Computed values

orthorhombic TiTaRu$_{3}$Al$_{3}$ (space group Pmm2) / PET-MAD-S 1.6 (machine-learned potential) / cell volume V (8 atoms): 117.7 Å³ / volume per atom: 14.72 Å³
Co10Ni5Pt (space group Immm) / PBEsol / unit cell volume (Z = 2): 343.1 Å³
monoclinic Mg$_{2}$ZnO$_{3}$ (space group P2$_{1}$/m) / LDA / cell volume (Z = 2): 109.8 Å³
LuNiGa2 (space group Cmcm) / PET-OMat-S (machine-learned potential) / unit-cell volume (Z = 4): 266.3 Å³
monoclinic Ga$_{2}$PAs (space group Cm) / GFN1-xTB (tight binding) / cell volume: 370.7 Å³ / number of formula units Z: 4
tetragonal Ba$_{2}$NiGe$_{2}$P$_{5}$ (space group P4/nmm) / r2SCAN / cell volume (20 atoms): 441.4 Å³
orthorhombic Cd$_{3}$Hg$_{2}$Te$_{5}$ (space group Imm2) / HSE06 / conventional cell volume (20 atoms): 707.0 Å³
monoclinic NaLi$_{2}$Ta$_{3}$O$_{6}$ (space group Cm) / HSE06 / volume of the conventional unit cell: 242.4 Å³ / number of atoms in the cell: 24
trigonal In$_{3}$Al$_{3}$B$_{2}$N$_{8}$ (space group P3m1) / MACE-MPA-0 (machine-learned potential) / volume of the conventional unit cell: 181.4 Å³ / number of atoms in the cell: 16
rock-salt SnSe (space group Fm-3m) / r2SCAN / volume of the unit cell: 217.8 Å³ / number of atoms in the cell: 8
RbScHf3N5 (space group R3m) / r2SCAN / unit cell volume (hexagonal axes): 396.6 Å³ / number of formula units Z: 3 / volume per atom: 13.22 Å³
cubic Mg$_{7}$ZnGe$_{4}$ (space group P$\bar{4}$3m) / LDA / cell volume V: 244.2 Å³ / number of atoms in the cell: 12
6H-zinc sulfide / PBE / unit cell volume (Z = 6): 242.1 Å³ / volume per atom: 20.17 Å³
monoclinic HfZrS$_{4}$ (space group P2/m) / PET-MAD-S 1.6+D3(BJ) (machine-learned potential) / unit cell volume: 272.9 Å³ / number of formula units Z: 2
cubic LiF (lithium fluoride) (space group Fm$\bar{3}$m) / r2SCAN0 / cell volume V (8 atoms): 62.00 Å³ / volume per atom: 7.750 Å³
triclinic CoRh$_{3}$Bi$_{8}$ (space group P1) / r2SCAN+rVV10 / volume of the conventional unit cell (12 atoms): 287.2 Å³
tetragonal HfZr$_{4}$Ag (space group P4/mmm) / PET-OMAD-S (machine-learned potential) / volume of the unit cell (Z = 1): 127.3 Å³
rhombohedral Au$_{2}$Sn$_{3}$S$_{4}$ (space group R$\bar{3}$m) / r2SCAN+rVV10 / volume of the unit cell (hexagonal axes): 628.0 Å³ / number of formula units Z: 3
orthorhombic Ir$_{4}$Pb$_{3}$Ge (space group Pmm2) / PET-OMAD-S (machine-learned potential) / unit cell volume (8 atoms): 156.4 Å³ / volume per atom: 19.55 Å³
monoclinic strontium aluminate / PBE / cell volume: 396.2 Å³ / number of atoms in the cell: 28
trigonal Zr$_{2}$Hf$_{2}$PtSe$_{10}$ (space group P3m1) / r2SCAN+rVV10 / volume of the conventional unit cell (15 atoms): 370.2 Å³
Pt9Sn2Sb (space group P4/mmm) / r2SCAN / cell volume: 196.9 Å³ / number of formula units Z: 1
tetragonal Sr$_{2}$Cd$_{3}$GaSn$_{4}$ (space group P$\bar{4}$m2) / PBEsol / unit cell volume: 272.8 Å³ / number of formula units Z: 1
PbCuGe2O6 (space group #14) / r2SCAN+U / unit cell volume (40 atoms): 507.2 Å³
tetragonal CrZn (space group P4/nmm) / MACE-MPA-0 (machine-learned potential) / volume of the unit cell (Z = 2): 54.17 Å³ / volume per atom: 13.54 Å³
GaPSe4 (space group P-42c) / rVV10 / unit cell volume (Z = 2): 341.2 Å³
monoclinic SrYCo$_{2}$O$_{6}$ (space group Cm) / r2SCAN / cell volume (Z = 2): 216.8 Å³
orthorhombic CaAc$_{2}$Te$_{3}$ (space group Immm) / r2SCAN+rVV10 / cell volume (Z = 2): 425.8 Å³
orthorhombic InSb (indium antimonide) (space group Pmmn) / MACE-MPA-0 (machine-learned potential) / volume of the conventional unit cell (Z = 2): 114.4 Å³
rhombohedral Ti$_{2}$B$_{2}$N (space group R$\bar{3}$m) / r2SCAN+rVV10 / volume of the conventional unit cell (hexagonal axes): 133.5 Å³ / number of atoms in the cell: 15 / volume per atom: 8.900 Å³
orthorhombic Li$_{2}$ZnGeO$_{4}$ (lithium zinc germanate) (space group Cmc2$_{1}$) / r2SCAN / unit cell volume (Z = 4): 342.7 Å³
monoclinic Sc$_{2}$GaAlO$_{6}$ (space group Cm) / r2SCAN / unit-cell volume: 220.6 Å³ / number of formula units Z: 2